CaLaPd4Si4 (space group P4/mmm, tetragonal) by r²SCAN → shear modulus of elasticity 52.5 GPa, Young's modulus 138 GPa, Poisson's ratio σ 0.31, ρ_calc 6.66 g cm⁻³, bulk modulus under hydrostatic loading 121 GPa, A^U 0.20
La3CuO6 (space group P2/m) by r²SCAN+U → shear modulus of elasticity 53 GPa, Young's modulus 141 GPa
Ba2AlSbSe5 (space group Cmc21) by r²SCAN+rVV10 → shear modulus of elasticity 20.3 GPa, Young's modulus 52.3 GPa, Poisson's ratio σ 0.29, ρ_calc 5.17 g cm⁻³, bulk modulus under hydrostatic loading 40.2 GPa, A^U 0.61
SrLaGe3 (space group I-42d, tetragonal) by r²SCAN → shear modulus of elasticity 30 GPa, Young's modulus 76 GPa
Nb3Cr3N (space group Fd-3m, cubic) by r²SCAN → shear modulus of elasticity 119 GPa, Young's modulus 301 GPa, Poisson's ratio σ 0.27, ρ_calc 7.92 g cm⁻³, bulk modulus under hydrostatic loading 214 GPa, A^U 0.04
Th2O2TeS (space group P4/nmm, tetragonal) by r²SCAN+rVV10 → shear modulus of elasticity 45 GPa, Young's modulus 108 GPa
Sc3CoGa3 (space group C2/m, monoclinic) by r²SCAN → shear modulus of elasticity 51 GPa
Ba4Ir3NbO12 (space group R-3m) by r²SCAN → shear modulus of elasticity 55.4 GPa, Young's modulus 148 GPa, Poisson's ratio σ 0.33, ρ_calc 8.48 g cm⁻³, bulk modulus under hydrostatic loading 145 GPa, A^U 0.55
Ca2In3Sn (space group Pmm2, orthorhombic) by r²SCAN → shear modulus of elasticity 14.0 GPa, Young's modulus 37.8 GPa, Poisson's ratio σ 0.35, ρ_calc 5.59 g cm⁻³, bulk modulus under hydrostatic loading 40.7 GPa, A^U 4.0
AlIr(OH)6 (space group P21, monoclinic) by r²SCAN → shear modulus of elasticity 69 GPa, Young's modulus 169 GPa
Ni9Ge (space group Cmmm) by r²SCAN → shear modulus of elasticity 95 GPa, Young's modulus 247 GPa
ZrNiCuGa (space group F-43m, cubic) by r²SCAN → shear modulus of elasticity 46.0 GPa, Young's modulus 126 GPa, Poisson's ratio σ 0.37, ρ_calc 8.22 g cm⁻³, bulk modulus under hydrostatic loading 156 GPa, A^U 0.72